{"compound": "Hf4AgZn", "space_group": "P4/mmm", "method": "r2SCAN", "nearest neighbours (Hf–Zn) [Å]": 2.89, "nearest neighbours (Hf–Ag) [Å]": 3.00}
{"compound": "K₂BiCl₅", "space_group": "Pnma, no. 62", "method": "the Bethe-Salpeter equation (on r²SCAN's bands)", "binding energy of the lowest singlet exciton by the Bethe-Salpeter equation [eV]": 0.929, "height of the first bright exciton above the lowest singlet [meV]": 142, "separation of the lowest singlet from the first that isn't dark [meV]": 142, "height of the lowest singlet exciton above the lowest triplet [meV]": 458.2}